DFT (r2SCAN) predicts that AuTi4N2S (space group P-6m2) has a mean Bader basin volume (Au) of 24.1 Å³, a mean Bader basin volume (Ti) of 9.0 Å³, a mean Bader basin volume (N) of 11.8 Å³ and a mean Bader basin volume (S) of 18.2 Å³.

DFT (r2SCAN) gives RbBeCmF6 (space group P21/m, monoclinic) a quadrupole coupling size (Be) of 0.076 MHz and a highest NQR line (Be) of 0.043 MHz.